DFT results

* PtWS3Te (#156): r²SCAN+rVV10 unit cell volume (Z = 1) 124.1 Å³
* Ba17Sr12 (R3m): r²SCAN unit cell volume (hexagonal axes, 87 atoms) 5638 Å³, volume per atom 64.81 Å³